RbAgZrTe₂S (P2₁/m, No. 11)
functional: HSE06
calculated direct band gap: 0.68 eV
calculated electronic band gap E_g with SOC included: 0.52 eV
calculated direct gap E_g,dir with spin-orbit coupling included: 0.64 eV

Sc-Zr-Ga compound Sc₂ZrGa₄ (Immm, No. 71)
functional: r2SCAN
MFA critical temperature T_c: 137 K
Curie–Weiss θ: 134 K
spin-wave bandwidth: 263 meV

Pd(001) on Ca-terminated orthorhombic perovskite-structured CaSnO₃(010)
functional: r2SCAN+rVV10 with HSE06 band edges
E_c − E_F at the interface: 1.18 eV

potassium manganese selenide (K₆MnSe₄) (P6₃mc, No. 186)
functional: r2SCAN+rVV10
hydrostatic pressure coefficient of the energy gap: 40.4 meV/GPa
calculated ∂E_g/∂(ln V): -0.89 eV
calculated hydrostatic deformation potential of the lowest direct gap (dE/d ln V): -0.84 eV
fractional change in magnetic moment per fractional change in volume: 0.02
bulk modulus: 22.0 GPa

La-Co-Sn compound LaCo₆Sn₄ (P6̄m2, No. 187)
functional: r2SCAN
saturation magnetic polarisation J_s: 0.54 T
spin polarization at the Fermi level: -2 %

silver palladium chloride (AgPd₃Cl₈) (C2/m, No. 12)
functional: r2SCAN+rVV10 shifted to the HSE06 gap
direct-transition absorption onset at α = 10 × 10⁴ cm⁻¹: 1.74 eV
maximum theoretical PV efficiency for a 0.5-micrometer-thick absorber (direct absorption only): 26.0 %

lanthanum lutetium selenide (La₃LuSe₆) (Pnnm, No. 58)
functional: PBE
ΔH_f: -1.99 eV atom⁻¹

Zr-Co-Sn compound Zr₆CoSn₂ (P6̄2m, No. 189)
functional: r2SCAN
bulk modulus: 116 GPa